Zr₂Au₃ [I4/mmm, tetragonal]
functional: r2SCAN
Zr-site field-gradient asymmetry parameter: 0.00
Zr NQCC (absolute value): 1.04 MHz
highest ν_NQR(Zr): 0.312 MHz

Cs₂NaIrF₆ [R3̄m, rhombohedral]
functional: r2SCAN
Na-site field-gradient asymmetry parameter: 0.00

MnRuRhSi [F4̄3m, cubic], Ru-99 Moessbauer spectrometry
functional: r2SCAN
Ru-site field-gradient asymmetry parameter: 0.00

Na₂WO₄ (sodium tungstate) [Fd3̄m, cubic]
functional: r2SCAN
O-site field-gradient asymmetry parameter: 0.00
O NQCC (absolute value): 1.34 MHz
highest ν_NQR(O): 0.401 MHz

K₄BaU₃O₁₂ [Im3̄m, cubic]
functional: r2SCAN
U-site field-gradient asymmetry parameter: 0.00

Cs [Cmcm]
functional: r2SCAN
Cs-site field-gradient asymmetry parameter: 0.64

Zr₆PtBi₂ [P6̄2m, hexagonal]
functional: r2SCAN
Bi-site field-gradient asymmetry parameter: 0.00

BaMg₂Cl₆ [P3̄1m, trigonal]
functional: r2SCAN+rVV10
Cl-site field-gradient asymmetry parameter: 0.11
Cl NQCC (absolute value): 9.82 MHz
highest ν_NQR(Cl): 4.92 MHz

Hf2Pd3Au3 [R32]
functional: r2SCAN
Hf-site field-gradient asymmetry parameter: 0.00
electric field gradient Vzz at Pd: -7.57 ×10²¹ V/m²
Pd-site field-gradient asymmetry parameter: 0.05

Li₂NiAlO₄ [P2/m, monoclinic]
functional: r2SCAN+U
Ni-site field-gradient asymmetry parameter: 0.11
Al-site field-gradient asymmetry parameter: 0.38

CrNi5Pt6 [Immm]
functional: r2SCAN
Cr-site field-gradient asymmetry parameter: 0.09

Y₅Cu₂Sn [I4/mcm, tetragonal]
functional: r2SCAN
Sn-site field-gradient asymmetry parameter: 0.00

BaMg2PtGa [P4/mmm]
functional: r2SCAN
Ga-site field-gradient asymmetry parameter: 0.00
Ga NQCC (absolute value): 76.7 MHz
highest ν_NQR(Ga): 38.4 MHz

La₈RuRhPt₂ [P2/m, monoclinic]
functional: r2SCAN
Ru-site field-gradient asymmetry parameter: 1
Ru NQCC (absolute value): 92.7 MHz
highest ν_NQR(Ru): 24.5 MHz
electric field gradient Vzz at Rh: 9.21 ×10²¹ V/m²
Rh-site field-gradient asymmetry parameter: 0.84

RbNa₃Ca₄Br₁₂ [Im3̄, cubic]
functional: r2SCAN+rVV10
Ca-site field-gradient asymmetry parameter: 0.00
Ca NQCC (absolute value): 0.0083 MHz
highest ν_NQR(Ca): 0.0018 MHz
electric field gradient Vzz at Br: 6.95 ×10²¹ V/m²
Br-site field-gradient asymmetry parameter: 0.66
Br NQCC (absolute value): 51.9 MHz

MnIr₂Pt [P4/mmm, tetragonal]
functional: r2SCAN
Mn-site field-gradient asymmetry parameter: 0.99
Mn NQCC (absolute value): 9.93 MHz
highest ν_NQR(Mn): 2.63 MHz

A-site-ordered perovskite LaCu₃Cr₄O₁₂
functional: r2SCAN+U
Cr-site field-gradient asymmetry parameter: 0.00
Cr NQCC (absolute value): 3.47 MHz
highest ν_NQR(Cr): 1.74 MHz
electric field gradient Vzz at O: -8.87 ×10²¹ V/m²
O-site field-gradient asymmetry parameter: 0.63
O NQCC (absolute value): 5.49 MHz

c-sodium thiophosphate
functional: r2SCAN
S-site field-gradient asymmetry parameter: 0.00
S NQCC (absolute value): 32.9 MHz
highest ν_NQR(S): 16.5 MHz

ScZrRhAu [P4mm, tetragonal]
functional: r2SCAN
Rh-site field-gradient asymmetry parameter: 0.00

quadruple perovskite PrCu₃Fe₄O₁₂
functional: r2SCAN+U
Fe-site field-gradient asymmetry parameter: 0.00
electric field gradient Vzz at O: -8.54 ×10²¹ V/m²
O-site field-gradient asymmetry parameter: 0.96
O NQCC (absolute value): 5.29 MHz
highest ν_NQR(O): 1.41 MHz

AgCuHgGeS₄ [I4̄, tetragonal]
functional: r2SCAN
Ag-site field-gradient asymmetry parameter: 0.00
electric field gradient Vzz at Cu: -2.01 ×10²¹ V/m²
Cu-site field-gradient asymmetry parameter: 0.00
Cu NQCC (absolute value): 10.7 MHz
highest ν_NQR(Cu): 5.34 MHz

Ba₆PtP [C2/m, monoclinic]
functional: r2SCAN+rVV10
P-site field-gradient asymmetry parameter: 0.15

ScCrRh₂ [P4/mmm, tetragonal]
functional: r2SCAN
Rh-site field-gradient asymmetry parameter: 0.45

CaLaGa₂ [P4/mmm, tetragonal]
functional: r2SCAN
Ga-site field-gradient asymmetry parameter: 0.00
Ga NQCC (absolute value): 1.33 MHz
highest ν_NQR(Ga): 0.665 MHz